r²SCAN run on Zr4GaSb [P4/mcc] finished: ε′(633 nm) = 4.1, imaginary part of the dielectric function at 633 nm = 20
r²SCAN run on ScHf3As4 [I4/mmm] finished: ε′(633 nm) = 3.5, imaginary part of the dielectric function at 633 nm = 8.6
r²SCAN run on rhombohedral BaPd₂AgIn₄ [R3̄m] finished: ε′(633 nm) = -5.2, imaginary part of the dielectric function at 633 nm = 12
r²SCAN run on orthorhombic Pd₃Sb [Pmmn] finished: ε′(633 nm) = -3.6, imaginary part of the dielectric function at 633 nm = 16
r²SCAN run on orthorhombic Ba₂PdGa₃ [Fmmm] finished: ε′(633 nm) = -8.2, imaginary part of the dielectric function at 633 nm = 10
r2SCAN+rVV10 run on rhombohedral InSn₄Te₅ [R3̄m] finished: ε′(633 nm) = -17, imaginary part of the dielectric function at 633 nm = 55
r²SCAN run on ZrPtAl [P-62m] finished: ε′(633 nm) = 2.9, imaginary part of the dielectric function at 633 nm = 24
r²SCAN run on tetragonal ScInAl₂ [P4/mmm] finished: ε′(633 nm) = 5.3, imaginary part of the dielectric function at 633 nm = 41
r²SCAN run on La4CoNi [P21/m] finished: ε′(633 nm) = -4.4, imaginary part of the dielectric function at 633 nm = 22
r²SCAN run on tetragonal BaSr₂CaCu [P4/mmm] finished: ε′(633 nm) = -6.7, imaginary part of the dielectric function at 633 nm = 9.5
r²SCAN run on Pd4BiAs3 [Imm2] finished: ε′(633 nm) = -6.0, imaginary part of the dielectric function at 633 nm = 23
r²SCAN run on monoclinic La₃Ni₂Ge₄ [C2/m] finished: ε′(633 nm) = 5.9, imaginary part of the dielectric function at 633 nm = 12
r²SCAN run on RhIr [I41/amd] finished: ε′(633 nm) = -30, imaginary part of the dielectric function at 633 nm = 39
r²SCAN run on orthorhombic MoIr₂Ge₃ [Pmc2₁] finished: ε′(633 nm) = 4.7, imaginary part of the dielectric function at 633 nm = 16
r²SCAN run on Zr2MoPd [P4/mmm] finished: ε′(633 nm) = 2.4, imaginary part of the dielectric function at 633 nm = 25
r²SCAN run on BaSrSnGe [Amm2] finished: ε′(633 nm) = 14, imaginary part of the dielectric function at 633 nm = 15
r²SCAN run on monoclinic Ba₂Pt₆InSi [C2/m] finished: ε′(633 nm) = 4.6, imaginary part of the dielectric function at 633 nm = 20
r²SCAN run on Sm2Mo2C3 [C2/m] finished: ε′(633 nm) = 6.1, imaginary part of the dielectric function at 633 nm = 13
r²SCAN run on D022 VAl3 [I4/mmm] finished: ε′(633 nm) = 20, imaginary part of the dielectric function at 633 nm = 23
r²SCAN run on Nb2IrAu [P4/mmm] finished: ε′(633 nm) = -2.6, imaginary part of the dielectric function at 633 nm = 24
r²SCAN run on Mg3PdCu2In3 [P-62m] finished: ε′(633 nm) = -14, imaginary part of the dielectric function at 633 nm = 23
r²SCAN run on tetragonal CaPtAl₆ [P4/mmm] finished: ε′(633 nm) = 4.1, imaginary part of the dielectric function at 633 nm = 17
r²SCAN run on cubic Sc₂PdCu [Fm3̄m] finished: ε′(633 nm) = -4.5, imaginary part of the dielectric function at 633 nm = 5.6
r²SCAN run on orthorhombic Sc₆Ir₅Ga [Immm] finished: ε′(633 nm) = -7.5, imaginary part of the dielectric function at 633 nm = 11
r²SCAN run on Hf3AlN [Cmcm] finished: ε′(633 nm) = 4.8, imaginary part of the dielectric function at 633 nm = 19
r²SCAN run on Ti4Fe3Ni [Pmmm] finished: ε′(633 nm) = 3.4, imaginary part of the dielectric function at 633 nm = 23
r²SCAN run on tetragonal LaZnSi₂ [I4₁/amd] finished: ε′(633 nm) = -6.2, imaginary part of the dielectric function at 633 nm = 22
r²SCAN run on LaPd5InP2 [P4/mmm] finished: ε′(633 nm) = -7.0, imaginary part of the dielectric function at 633 nm = 19
r2SCAN+rVV10 run on RhGeS3 [P21/m] finished: ε′(633 nm) = 9.0, imaginary part of the dielectric function at 633 nm = 15
r²SCAN run on Sr5In5Sn [P-6m2] finished: ε′(633 nm) = -2.5, imaginary part of the dielectric function at 633 nm = 21
r²SCAN run on orthorhombic Sc₆BiP₄ [Cmcm] finished: ε′(633 nm) = 12, imaginary part of the dielectric function at 633 nm = 13
r²SCAN run on tetragonal Sr₂CaAg₂ [P4/mbm] finished: ε′(633 nm) = -9.8, imaginary part of the dielectric function at 633 nm = 6.7